Calculated properties

With r2SCAN + SOC, we obtain for Cs2Zn3S4 [Ibam] a SO split-off energy of 0.093 eV, a valence-band spin splitting of 0.00 meV, a valence-band spin-splitting coefficient α of 0.00 eV Å, a conduction band spin-splitting energy of 0.00 meV and a spin-splitting coefficient αCB of 0.00 eV Å.
Calculations on La6MgSn2S14 [P3] with r2SCAN + SOC yield a SO split-off energy of 0.14 eV, a valence-band spin splitting of 0.00 meV and a conduction band spin-splitting energy of 6 meV.
With r2SCAN + SOC, we obtain for pyrochlore La2Ti2O7 a SO split-off energy of 0.031 eV, a valence-band spin splitting of 0.00 meV, a valence-band spin-splitting coefficient α of 0.00 eV Å, a conduction band spin-splitting energy of 0.00 meV and a spin-splitting coefficient αCB of 0.00 eV Å.